Simulation summary

cubic MnPd<sub>2</sub>Pb (space group #225); LAK; magnetic moment 4.49 μB per formula unit
tetragonal CsK<sub>8</sub>Br (space group #129); optB86b-vdW; net magnetic moment 0.00 μB per formula unit
tetragonal BiMgTaO<sub>6</sub> (space group #102); r²SCAN; net magnetic moment 0.00 μB/formula unit
Chevrel-phase TlMo<sub>6</sub>S<sub>8</sub>; r²SCAN; net magnetic moment 0.00 μB per formula unit
V3Mn2Ru (space group P4/mmm); OFR2; total spin moment 0.00 μB per formula unit
hexagonal ScVO<sub>3</sub> (space group #186); r2SCAN+U+rVV10 (remark: the magnetic order is undecided); net magnetic moment 2.0 μB per formula unit
tetragonal Rh<sub>3</sub>Ni<sub>5</sub> (space group #119); HSE12s (remark: doubtful: the cell isn't fully relaxed); magnetic moment 8.23 μB per formula unit
tetragonal Mn<sub>2</sub>FeIn<sub>3</sub> (space group #123); BEEF-vdW (remark: another spin order may be lower); magnetic moment per formula unit 2.25 μB
cubic YZrCu<sub>2</sub> (space group #225); TM (remark: doubtful; another spin order may be lower); magnetic moment 0.70 μB per formula unit
trigonal Li<sub>6</sub>TiCr<sub>2</sub>F<sub>18</sub> (space group #164); PBE+U (remark: another spin order may be lower); net moment per formula unit 4.00 μB
MnCrO2 (space group I41/amd); GGA-PBE (remark: another spin order may be lower); magnetic moment per formula unit 8.47 μB
hexagonal V<sub>3</sub>Se<sub>2</sub>Te<sub>4</sub> (space group #187); LDA (remark: another spin order may be lower); net magnetic moment 2.36 μB/formula unit
orthorhombic Cu<sub>2</sub>InGaPb<sub>4</sub> (space group #46); r²SCAN; total magnetic moment per formula unit 0.00 Bohr magnetons
La2FeAlO6 (space group R-3); rSCAN (remark: doubtful: the run may have ended in a false, metastable or unconverged electronic or spin state; other calculations of this phase find no net moment); magnetic moment 2.48 μB/formula unit
orthorhombic SrNiPd<sub>4</sub>Sb<sub>3</sub> (space group #63); r²SCAN; total spin moment 0.00 μB per formula unit
tetragonal Ba<sub>4</sub>TiTa<sub>3</sub>O<sub>12</sub> (space group #123); r²SCAN; net moment per formula unit 0.6 μB
tetragonal SmNiSi (space group #109); PBEsol+SOC (remark: another spin order may be lower); magnetic moment per formula unit 5.55 μB
ZrSiTe (space group P4/nmm); r²SCAN; total magnetic moment 0.00 μB/formula unit
monoclinic Mn<sub>2</sub>Se<sub>3</sub> (space group #12); r²SCAN; magnetic moment 8.0 μB per formula unit
monoclinic HgB<sub>2</sub>O<sub>4</sub> (space group #14); r2SCAN+rVV10; net magnetic moment 0.00 μB per formula unit
ScV15O24 (space group P1); r2SCAN+U; total magnetic moment per formula unit 0.00 μB
RbNa2NpCl6 (space group R3); r2SCAN+rVV10; net moment 4.0 μB/formula unit
rhombohedral Ca<sub>2</sub>NiRu<sub>2</sub> (space group #166); GGA-PBEsol; net magnetic moment 0.00 μB/formula unit
tetragonal Rh<sub>4</sub>Ge<sub>5</sub> (space group #116); r²SCAN; net moment 0.00 μB/formula unit
trigonal Pt<sub>4</sub>Te<sub>7</sub> (space group #156); r2SCAN+rVV10; net magnetic moment 0.00 μB/formula unit
NiAsP (space group Pmn21); r²SCAN; total magnetic moment 0.00 μB/formula unit
MoVS3Te (space group P3m1); optB88-vdW (remark: another spin order may be lower); net magnetic moment 0.80 μB per formula unit
rhombohedral Nb<sub>2</sub>MoBe<sub>2</sub>C<sub>4</sub> (space group #166); r²SCAN; net magnetic moment 0.00 μB per formula unit
Sr4HgMn2O9 (space group P321); r2SCAN+U; net magnetic moment 0.00 μB per formula unit
tetragonal Zr<sub>4</sub>Fe<sub>2</sub>IrRh (space group #123); GGA-PBEsol (remark: another spin order may be lower); net moment 1.90 μB/formula unit
tetragonal Ti<sub>9</sub>Ge<sub>5</sub>Si<sub>2</sub> (space group #121); GGA-PBEsol; magnetic moment 0.00 μB per formula unit
rhombohedral Fe<sub>15</sub>Ni (space group #166); r²SCAN; total spin moment per formula unit 40.52 μB